DFT results

| formula | symmetry | functional | result |
|---|---|---|---|
| PdSrTe | P$\bar{6}$m2 | r²SCAN | unit cell volume (3 atoms) 80.48 Å³ |
| Pd3SeS3Te2 | P3m1 | r2SCAN+D3(BJ) | unit cell volume 177.0 Å³; number of atoms in the cell 9; volume per atom 19.66 Å³ |
| RuBiBa$_{2}$O$_{6}$ | P6$_{3}$/mmc | r²SCAN | unit cell volume (40 atoms) 643.6 Å³; volume per atom 16.09 Å³ |
| Cu$_{2}$MoTi$_{5}$ | P4mm | r2SCAN+rVV10 | unit cell volume (8 atoms) 122.1 Å³ |
| NaCl-type SrSe | - | GGA-PBEsol | unit cell volume 238.8 Å³; number of formula units Z 4 |
| Co$_{6}$CaB$_{4}$ | P6/mmm | GGA-PBE | unit cell volume (11 atoms) 124.7 Å³ |
| WTi$_{2}$C$_{2}$ | Cm | optB88-vdW | unit cell volume 116.8 Å³; number of atoms in the cell 10; volume per atom 11.68 Å³ |
| PdSb$_{2}$ | Pnnm | HSE | unit cell volume (6 atoms) 141.0 Å³; volume per atom 23.50 Å³ |